First-principles data

According to r2SCAN+rVV10, 1L-BiOCl on a Bi(01-12) electrode has a work of separation without relaxation of 0.248 J/m2 and a work function Φ of the contact of 4.238 eV.

At the r2SCAN+rVV10 level, 1L-HfS2 on a NiSi2(110) electrode shows a work of separation without relaxation of 0.344 J/m2, an interlayer spacing at the contact of 3.14 Å, a work function Φ of the contact of 4.96 eV and an E_vac(with sheet) − E_vac(without sheet) of 0.247 eV.

At the r2SCAN+rVV10 level, monolayer PtS2 on NiAl(110) (remark: the sheet didn't stay whole) shows a work of separation without relaxation of 1.44 J/m2, an interlayer spacing at the contact of 2.16 Å, a work function Φ of the contact of 4.91 eV and an E_vac(with sheet) − E_vac(without sheet) of 0.405 eV.

At the r2SCAN+rVV10 level, 1L-TiS3 on a NbC(100) electrode (remark: the sheet didn't stay whole) shows a work of separation without relaxation of 0.861 J/m2, an interlayer spacing at the contact of 2.95 Å, a work function Φ of the contact of 3.71 eV and an E_vac(with sheet) − E_vac(without sheet) of 1.16 eV.

At the r2SCAN+rVV10 level, 1L-WSSe (S side down) on an Ir(100) electrode shows a work of separation without relaxation of 1.699 J/m2, an interlayer spacing at the contact of 2.24 Å, a work function Φ of the contact of 5.749 eV and an E_vac(with sheet) − E_vac(without sheet) of -1.663 eV.

According to r2SCAN+rVV10, 1L-phosphorene on a Nb(110) electrode (remark: the sheet didn't stay whole) has a work of separation without relaxation of 5.085 J/m2, an interlayer spacing at the contact of 1.761 Å, a work function Φ of the contact of 4.738 eV and an E_vac(with sheet) − E_vac(without sheet) of -0.892 eV.

At the r2SCAN+rVV10 level, 1L-MoS2 on a ZrSiTe electrode shows a work of separation without relaxation of 0.292 J/m2, an interlayer spacing at the contact of 3.489 Å, a work function Φ of the contact of 4.888 eV and an E_vac(with sheet) − E_vac(without sheet) of 0.131 eV.

According to r2SCAN+rVV10, 1L-WSSe (Se side down) on a CoSi2(111) electrode has a work of separation without relaxation of 0.372 J/m2, an interlayer spacing at the contact of 3.25 Å, a work function Φ of the contact of 5.29 eV and an E_vac(with sheet) − E_vac(without sheet) of 0.390 eV.